{"formula": "PdFe₂MgO₆", "sg": "R3, #146", "case": "magnesium diffusion via vacancies, ion charge: 2, path: the easiest", "xc": "HSE06 on a learned potential's paths", "migration barrier by its own sites alone [eV]": 3.94}